Calculated properties

[DFT-PBEsol] scandium gallium oxide (ScGaO3) (Pna2_1): energy of formation = -2.75 eV per atom
[DFT-r2SCAN] calcium chromium tantalum nitride (Ca3CrTa3N8) (R-3m): energy of formation = -1.30 eV per atom
[DFT-PBEsol] cobalt tantalum nitride (Co2TaN3) (C2/m): energy of formation = -0.25 eV per atom
[DFT-PBEsol] iron selenide (Fe2Se3) (R-3), spins ferromagnetic: energy of formation = -0.29 eV per atom
[DFT-r2SCAN] potassium barium rhodium hydride (KBaRhH6) (F-43m): energy of formation = -0.58 eV per atom
[PET-OMat-S (machine-learned potential)] HT-TiPtGe (Pnma): energy of formation = -0.78 eV per atom
[DFT-HSE06] BaMnZnF6 (P312): energy of formation = -3.16 eV per atom
[DFT-PBEsol] Cu-Al compound Cu7Al (Fm-3m): energy of formation = -0.10 eV per atom
[DFT-r2SCAN] Ba-Rh-Bi compound Ba4RhBi (C2/c): energy of formation = -0.56 eV per atom
[PET-OMat-S+D3(BJ) (machine-learned potential)] lithium titanium ruthenium antimonide (LiTiRuSb) (F-43m): energy of formation = -0.64 eV per atom
[DFT (LDA)] Ba4N2FBr (R-3m): energy of formation = -2.05 eV per atom
[r²SCAN+rVV10] Ag2HgBr3Cl (Cm): energy of formation = -0.52 eV per atom
[DFT-r2SCAN] Sc6IrGa3 (P21/m): energy of formation = -0.65 eV per atom
[DFT-r2SCAN] Fe3N (C2221): energy of formation = -0.02 eV per atom
[DFT-r2SCAN] lanthanum cobalt iridium phosphide (La2Co3IrP4) (P-4m2): energy of formation = -0.99 eV per atom
[DFT-r2SCAN] strontium zinc germanide (SrZn3Ge2) (C2/m): energy of formation = -0.29 eV per atom
[DFT-HSE06] Zr-Nb-Pd compound Zr5Nb3Pd2 (Amm2) (remark: doubtful: it relaxed to a cell whose proportions differ from the given one's by over 8%): energy of formation = -0.15 eV per atom
[rev-vdW-DF2] Hf-Ta-W compound HfTa2W3 (P-3m1) (remark: doubtful: it includes the strain energy of another functional's geometry): energy of formation = 0.04 eV per atom
[DFT-r2SCAN] scandium gallium telluride (Sc4GaTe) (Pnma): energy of formation = -0.73 eV per atom
[DFT-PBEsol] CsK3Te2Cl8I4 (P-4m2): energy of formation = -1.18 eV per atom
[DFT-r2SCAN] Cu2GeTe3 (P31m): energy of formation = -0.06 eV per atom [lab value: Cu2GeTe3 (phase not stated): formation enthalpy -92 kJ/mol (298 K, EMF)]
[r²SCAN+rVV10] C3H14AgClN6OS3 (P-1): energy of formation = -0.39 eV per atom
[DFT-PBEsol] Sc-Rh-Ga compound ScRhGa (P-6m2): energy of formation = -0.81 eV per atom
[r²SCAN+U] strontium cobalt fluoride (SrCoF6) (R-3): energy of formation = -2.72 eV per atom